Within r²SCAN, 3R β-CCuNS (remark: signs depend on the cell's orientation) is found to have a r33 Pockels coefficient of 2.26 pm/V, a r13 Pockels coefficient of -1.68 pm/V, a r51 Pockels coefficient of -1.34 pm/V and a r22 Pockels coefficient of 0.36 pm/V.
Within r²SCAN, F6GeK2 (P6_3mc) (remark: signs depend on the cell's orientation) is found to have a r13 Pockels coefficient of -0.26 pm/V, a r51 Pockels coefficient of -0.14 pm/V and a r33 Pockels coefficient of -0.11 pm/V.
BiP2S6Tl (P2_1) was studied in r²SCAN (remark: signs depend on the cell's orientation), where its r22 Pockels coefficient equals 23.1 pm/V, its r61 Pockels coefficient equals 8.31 pm/V, its r12 Pockels coefficient equals 7.97 pm/V, its r52 Pockels coefficient equals -4.92 pm/V, its r41 Pockels coefficient equals -2.81 pm/V and its r63 Pockels coefficient equals -1.50 pm/V.
LuO4Y (Cm) was studied in r²SCAN (remark: signs depend on the cell's orientation), where its r51 Pockels coefficient equals 0.09 pm/V, its r62 Pockels coefficient equals 0.07 pm/V, its r31 Pockels coefficient equals 0.03 pm/V and its r23 Pockels coefficient equals 0.02 pm/V.
Ge3S4Sn (Pm) was studied in r²SCAN and r²SCAN+rVV10 (remark: signs depend on the cell's orientation), where its r42 Pockels coefficient equals 0.24 pm/V, its r23 Pockels coefficient equals 0.23 pm/V, its r31 Pockels coefficient equals 0.20 pm/V and its r21 Pockels coefficient equals -0.12 pm/V.
the calcium tin oxide Ca3Sn2O7 (Cmc2_1) was studied in r²SCAN (remark: signs depend on the cell's orientation), where its r33 Pockels coefficient equals -0.93 pm/V, its r42 Pockels coefficient equals 0.30 pm/V, its r13 Pockels coefficient equals 0.21 pm/V, its r23 Pockels coefficient equals -0.21 pm/V and its r51 Pockels coefficient equals 0.17 pm/V.
Within r²SCAN, Bi12O20Si (I23) (remark: signs depend on the cell's orientation) is found to have a r41 Pockels coefficient of 3.37 pm/V.
Within r²SCAN, SrMgNiH4 (P213) (remark: signs depend on the cell's orientation) is found to have a r41 Pockels coefficient of -3.06 pm/V.
Within r²SCAN and r²SCAN+rVV10, Se2S (P1) (remark: signs depend on the cell's orientation) is found to have a r22 Pockels coefficient of -3.65 pm/V, a r11 Pockels coefficient of -1.22 pm/V, a r12 Pockels coefficient of -0.76 pm/V, a r33 Pockels coefficient of -0.53 pm/V, a r31 Pockels coefficient of -0.49 pm/V and a r51 Pockels coefficient of -0.49 pm/V.
Within r²SCAN, Ag2BaGeS4 (I-42m) (remark: signs depend on the cell's orientation) is found to have a r41 Pockels coefficient of 2.74 pm/V and a r63 Pockels coefficient of 2.25 pm/V.
AgAlGeTe4 (I-4) was studied in r²SCAN and r²SCAN+rVV10 (remark: signs depend on the cell's orientation), where its r41 Pockels coefficient equals -8.61 pm/V, its r63 Pockels coefficient equals -7.62 pm/V, its r51 Pockels coefficient equals 4.32 pm/V and its r13 Pockels coefficient equals 3.19 pm/V.
Within r²SCAN, the gallium aluminum phosphide GaAlP2 (R3m) (remark: signs depend on the cell's orientation) is found to have a r33 Pockels coefficient of -1.05 pm/V, a r22 Pockels coefficient of 0.94 pm/V, a r13 Pockels coefficient of 0.73 pm/V and a r51 Pockels coefficient of 0.67 pm/V.
Within r²SCAN, the bismuth magnesium gallium oxide BiMg2GaO6 (R3) (remark: signs depend on the cell's orientation) is found to have a r13 Pockels coefficient of 2.53 pm/V, a r11 Pockels coefficient of -1.29 pm/V, a r22 Pockels coefficient of 1.22 pm/V, a r33 Pockels coefficient of -1.01 pm/V, a r51 Pockels coefficient of -0.12 pm/V and a r41 Pockels coefficient of 0.10 pm/V.
the zinc beryllium oxide ZnBeO2 (I-42d) was studied in r²SCAN (remark: signs depend on the cell's orientation), where its r63 Pockels coefficient equals 1.23 pm/V and its r41 Pockels coefficient equals 1.14 pm/V.
Within r²SCAN, the copper zinc hafnium sulfide Cu2ZnHfS4 (I-42m) (remark: signs depend on the cell's orientation) is found to have a r41 Pockels coefficient of -2.67 pm/V and a r63 Pockels coefficient of -1.97 pm/V.
Within r²SCAN, intermetallic ScNbPt2Sn2 (Pmn2_1) (remark: signs depend on the cell's orientation) is found to have a r51 Pockels coefficient of 0.87 pm/V, a r13 Pockels coefficient of 0.83 pm/V, a r42 Pockels coefficient of -0.25 pm/V, a r23 Pockels coefficient of -0.23 pm/V and a r33 Pockels coefficient of 0.22 pm/V.
Fe2SSe3 (Pm) was studied in r²SCAN (remark: signs depend on the cell's orientation), where its r33 Pockels coefficient equals -0.27 pm/V, its r51 Pockels coefficient equals -0.17 pm/V, its r53 Pockels coefficient equals 0.15 pm/V and its r42 Pockels coefficient equals -0.10 pm/V.
Within r²SCAN, As2O8ScY (I-4m2) (remark: signs depend on the cell's orientation) is found to have a r13 Pockels coefficient of 1.75 pm/V and a r51 Pockels coefficient of 1.55 pm/V.